DFT results

NbCuGa (Amm2); r2SCAN meta-GGA; Ead of F using r²SCAN: -2.057 eV
Ba0.5Sr0.5Zr0.5Ge0.5O3/Sr0.5Pb0.5HfO3 on Sr0.5Pb0.5HfO3(001); a dielectric-dependent hybrid + spin-orbit coupling; ΔEv (Ba0.5Sr0.5Zr0.5Ge0.5O3 relative to Sr0.5Pb0.5HfO3): -0.971 eV; theoretical Eg(Ba0.5Sr0.5Zr0.5Ge0.5O3): 6.021 eV; theoretical Eg(Sr0.5Pb0.5HfO3): 4.271 eV
ordered Cd0.25Hg0.5Zn0.25Te (Amm2); HSE06 hybrid DFT; theoretical VBM–CBM gap: 0.7 eV
K3Tm2BiTe6 (C2/m); HSE06 hybrid DFT (remark: 4f levels left out); theoretical direct band gap: 2.99 eV
C4O8N8Cl4 (P21/c); r²SCAN+rVV10; Cl 3p PDOS per atom integrated over occupied states: 4.8; centre of gravity of the occupied Cl 3p states with respect to the top of the valence band: -2.99 eV
Ca3Pd2Zn3 (Cmcm); r2SCAN meta-GGA; ε2^inter(3 eV): 5.2; ε2^inter(5 eV): 3.5
ordered Rb0.5K1.5AgSb (Pm); r²SCAN+rVV10; effective electron mass in the b direction: 0.21 m0; effective mass of electrons at an angle of 9° to [10−1]: 0.70 m0; effective mass of electrons at an angle of 11° to [101]: 0.90 m0
Sc2Mn3Fe (Cmcm); r2SCAN meta-GGA; mean atomic volume: 16 Å^3/atom
Hf3Pt3Sb4 (I-43d); r²SCAN shifted to the HSE06 gap; absorption coefficient at 589 nm from direct transitions: 47 per μm; ideal solar cell efficiency for a 0.5 μm thick absorber with direct absorption only: 23.0 %
CaNiCrO(PO4)2 (Pnma); HSE06 hybrid DFT; size of the largest magnetic moment inside any nickel atomic sphere: 1.74 μB; size of the largest magnetic moment inside any chromium atomic sphere: 1.66 μB; size of the largest magnetic moment inside any oxygen atomic sphere: 0.24 μB
Fe5Co2 (C2/m), +1.5% uniaxial strain along [010]; EAM (force field); mean atomic volume: 12 Å^3/atom
CsMgSbTe3 (P21/m); r²SCAN+rVV10; electric field gradient Vzz at Cs: -4.03 ×10²¹ V/m²; quadrupole asymmetry parameter for cesium: 0.57; magnitude of e²qQ/h at the Cs site: 0.334 MHz; highest Cs NQR frequency: 0.069 MHz; electric field gradient Vzz at Mg: 0.37 ×10²¹ V/m²; quadrupole asymmetry parameter for magnesium: 0.93
GeS(001)/SrIn2P2(0001) interface; r²SCAN+rVV10; work of separation W_sep: 0.928 J/m2; shortest film–substrate distance: 2.53 Å; interface dipole potential: -0.0752 eV
Ba2P (I4/mmm), at the lattice parameters of Ba2As; DFT (PBEsol); softest optical mode frequency at q = 0 (negative if unstable): -27.08 cm⁻¹
SrMgPt2Sn (I-4m2); r2SCAN meta-GGA; shear modulus G: 27.2 GPa; modulus of elasticity in tension: 74.1 GPa; Poisson's coefficient ν: 0.36; calculated density: 9.29 g cm⁻³; K: 90.0 GPa; AU: 0.14
Ti2PtCu2AuZn2 (P-4m2); r2SCAN meta-GGA; ε2^inter(0.5 eV): 13; ε2^inter(0.75 eV): 25; ε2^inter(1 eV): 48; ε2^inter(1.25 eV): 30; ε2^inter(1.5 eV): 23; ε2^inter(2 eV): 18
CaCrO2I (C2/m); HSE06 hybrid DFT; theoretical direct band gap: 3.53 eV; theoretical fundamental gap including spin–orbit effects: 3.49 eV
BaCu2CoSe4 (Ama2); HSE06 hybrid DFT; theoretical Eg (one spin channel): 2.55 eV
Y3Mn2C6 (P63/m); r2SCAN meta-GGA (remark: metallic, and in good metals electrons carry most of the heat); K/μ: 2.11; longitudinal speed of sound: 6.59 km/s; transverse elastic wave velocity vt: 3.55 km/s; average sound velocity: 3.96 km/s; Debye temperature: 503 K; glass limit of κ_lat: 1.4 W/(m K)
spinel NiIn2O4, magnetic moments reversed on every other (001) plane; DFT (PBEsol); net spin moment: 0.0 μ_B/atom
RbNaTl2I4 (P2/m); r²SCAN+rVV10; Rb 4p PDOS per atom integrated over occupied states: 6.0; centre of gravity of the occupied Rb 4p states with respect to the top of the valence band: -10.01 eV; Tl 6s PDOS per atom integrated over occupied states: 2.0; centre of gravity of the occupied Tl 6s states with respect to the top of the valence band: -4.00 eV; Tl 6p PDOS per atom integrated over occupied states: 0.9; I 5p PDOS per atom integrated over occupied states: 5.5
La4CoNi2 (C2/m); r2SCAN meta-GGA; Bader partial charge averaged over La sites: 0.92 e; Bader partial charge averaged over Co sites: -1.11 e; Bader partial charge averaged over Ni sites: -1.28 e
CdZn2Te3 (Cc); AMSET without the carriers' screening of phonons (r²SCAN's bands fitted to HSE06's, with spin-orbit coupling); fraction of hole scattering due to polar phonons in the pure crystal at 900 K: 91 %; AMSET peak σS² along the most favorable axis divided by σS² along the least favorable axis at equal p-type doping and 900 K: 1.1; (S²σ)_max for hole doping along the highest-PF axis (AMSET, T = 900 K): 16.4 μW/(cm K²); electrical conductivity σ computed with AMSET for 10¹⁹ cm⁻³ hole doping at 900 K: 29 S/cm; μh (p = 10¹⁹ cm⁻³, 900 K, AMSET): 18 cm²/Vs
MgHgSe2 (Cm), at 300 K; r²SCAN+rVV10; median group velocity of heat-carrying phonons along the direction of lowest thermal conductivity: 1.1 km/s; median τph (heat carriers, lowest-κ direction): 13 ps
strontium tin oxide (Imma), Sr vacancy migration, ion charge: 2, path: the easiest that leads in all three directions; r²SCAN on a learned potential's paths; energy barrier for 3D migration: 3.72 eV
ordered Hg0.5Zn0.5Se (Pna21), Se-on-Zn antisite (Se_Zn); r²SCAN+rVV10 with HSE06 band edges; unpaired electron number in the q = +2 state: 0.00; unpaired electron number in the q = +1 state: 1; unpaired electron number in the q = 0 state: 0.00
3R-molybdenum(IV) selenide, Se 3d5/2 core level; HSE06 hybrid DFT; BE relative to the VBM: 53.26 eV
CrFe2Ni9 (P4/mmm); r2SCAN meta-GGA; theoretical VBM–CBM gap: 0.0 eV
ThTlInF6 (P-6), +3% biaxial strain in the (0001) plane; r2SCAN meta-GGA; softest optical mode frequency at q = 0 (negative if unstable): -34.15 cm⁻¹; direction-averaged optical dielectric constant: 3.250; isotropically averaged refractive index n(λ → ∞): 1.803
SrCu3Ti4O12 (Im-3); r2SCAN meta-GGA; bulk modulus B: 225 GPa
FeCo2Ge2 (Pmma); r2SCAN meta-GGA; saturation magnetization: 0.66 T; spin polarisation at the Fermi level: -46 %
ordered Hf2OsAl1.5In1.5 (P-3m1), superlattice, 2/2 stacking; DFT (PBEsol); ΔEf: -0.2 eV/atom